Simulation summary

Within r2SCAN+rVV10, hexagonal GST124 (space group R-3m) is found to have a 5s orbital population per Te atom (occupied states) of 1.8, a centre of gravity of the occupied Te 5s states with respect to the top of the valence band of -11.46 eV, a 5p orbital population per Te atom (occupied states) of 4.2 and a centre of gravity of the occupied Te 5p states with respect to the top of the valence band of -2.98 eV. CaMg2Au2Al2 (space group R-3m) was studied in r2SCAN, where its cell volume per atom equals 21 Å^3/atom. FeVCl6 (space group C2/c) was studied in HSE06, where its theoretical band gap equals 2.4 eV. Within r2SCAN+U+rVV10, calcite-type vanadium borate (space group R-3c) (remark: without scattering by spins) is found to have a BTE-calculated LTC along the a axis at 300 K using r2SCAN+U of 34.40 W/(m·K), a b-axis κL at 300 K from the phonon BTE with r2SCAN+U of 34.40 W/(m·K), a κph ∥ c (300 K, BTE, r2SCAN with Hubbard U) of 33.17 W/(m·K), an average lattice thermal conductivity of the isotopically pure crystal at 300 K (BTE, r2SCAN+U) of 34.30 W/(m·K) and a r2SCAN+U Boltzmann-transport lattice thermal conductivity κl along the highest-κ direction at 300 K of 34.40 W/(m·K).